DFT results

r2SCAN predicts that Ir2HfSi (Pnma) (partner: Ni(001)) has a W_adh with Ni(001) (DFT, r²SCAN) of 3.85 J m⁻², an adhesion-to-cohesion ratio for contact with nickel (001) at the r²SCAN level of 0.75 and an interfacial energy with Ni(001) (r2SCAN) of 1.00 J m⁻².